- CuHfSnS4 (Imma): r2SCAN Cu 3d partial density of states at the Fermi level per eV per Cu atom 0.078, Hf 5d partial density of states at the Fermi level per eV per Hf atom 0.55, Sn 5s partial density of states at the Fermi level per eV per Sn atom 0.50, Sn 5p partial density of states at the Fermi level per eV per Sn atom 0.025, S 3p partial density of states at the Fermi level per eV per S atom 0.15
- Ru$_3$NbTi$_4$ (Pmmm): r2SCAN absorptive part of the interband relative permittivity at 3 eV 23, absorptive part of the interband relative permittivity at 5 eV 13